First-principles data

## Li2HgSnSe4 [I-4, no. 82]
the Wannier-Mott model (on r²SCAN's masses and permittivity) results
a_exc (Wannier-Mott): 19.7 Å
excitonic binding energy EB from the Mott–Wannier model: 0.061 eV